First-principles data

r2SCAN+rVV10 gives amorphous In0.2Ge0.06Sb0.21Se0.53 (remark: a learned potential made the glass; this method failed its lab check; its conductivities tend to be low) a Allen-Feldman thermal conductivity (600 K) of 0.208 W/(m K).
r2SCAN+rVV10 predicts that amorphous As0.05Te0.8Se0.15 (remark: a learned potential made the glass; this method failed its lab check; its conductivities tend to be low) has a Allen-Feldman thermal conductivity (600 K) of 0.144 W/(m K).